Simulation summary

compound, space group, system, theory, remark, result, lab value
Co6BaS8, No. 148, -, r2SCAN, -, N_5d(EF) of Ba in states/(eV·Ba atom) 0.068; N_3d(EF) of Co in states/(eV·Co atom) 0.87; N_3p(EF) of S in states/(eV·S atom) 0.23, -
MnB2O4, No. 15, T/K = 600, r2SCAN+U, -, lattice thermal conductivity κL of an individual 100 nm crystallite along the a axis 3.1 W/m-K; lattice thermal conductivity along the b axis within a single 100 nm grain 5.4 W/m-K; intragranular κ_lat along the c axis (grain size 100 nm) 7.4 W/m-K, -
V2Y2O7, No. 227, "V 2p core level, reference: vanadium, in space group 229", r2SCAN, -, binding energy EB (EF = 0) 513.05 eV; chemical shift of the core level 0.95 eV; ΔBE (initial-state contribution) 1.89 eV; final-state screening contribution to the chemical shift -0.94 eV, -
Ge(oP32), -, -, r2SCAN, -, average electron effective mass 0.20 mₑ, Ge (Fd-3m): electron mass 0.082 m_e (light electrons (smaller of two masses))
La2MnPt4Si3, P-4m2, "Fe substituting for Mn, 1 in 4", PBEsol, not the ground state, ΔE_sub 0.0 eV, -
MnMg7O8, No. 225, -, r2SCAN+U, -, bulk modulus B 166 GPa, -
Pt6RhHf, No. 123, -, r2SCAN + spin-orbit coupling, -, spin-only saturation magnetization μ₀M_s 0.19 T, -
ordered Ti2Ga0.5Al0.5, No. 12, -, r2SCAN, -, ε2 at 0.5 eV excluding the intraband (Drude) term 51; ε2 at 0.75 eV excluding the intraband (Drude) term 40; ε2 at 1 eV excluding the intraband (Drude) term 40; ε2 at 1.25 eV excluding the intraband (Drude) term 35; ε2 at 1.5 eV excluding the intraband (Drude) term 28; ε2 at 2 eV excluding the intraband (Drude) term 23, -